First-principles data

r2SCAN+rVV10 predicts that the Ba$_{2}$AgScO$_{4}$ (101) surface (No. 123) (remark: about 1.1 eV more on a face of like energy) has a surface electron affinity χ from a semilocal functional of 1.99 eV and a semilocal ionisation potential IP = E$_{vac}$ − E$_{V}$ of 4.24 eV.
r2SCAN+rVV10 gives the KInO (31$\bar{1}$) surface (No. 12) (remark: about 0.9 eV less on a face of like energy) a surface electron affinity χ from a semilocal functional of 2.16 eV and a semilocal ionisation potential IP = E$_{vac}$ − E$_{V}$ of 2.83 eV.
r2SCAN+rVV10 predicts that the (110) surface of GaCrTeO6 (P42nm) has a surface electron affinity χ from a semilocal functional of 5.23 eV and a semilocal ionisation potential IP = E$_{vac}$ − E$_{V}$ of 6.92 eV.
r2SCAN+rVV10 predicts that the pyrite-type ruthenium disulfide (100) surface has a surface electron affinity χ from a semilocal functional of 4.49 eV and a semilocal ionisation potential IP = E$_{vac}$ − E$_{V}$ of 5.54 eV.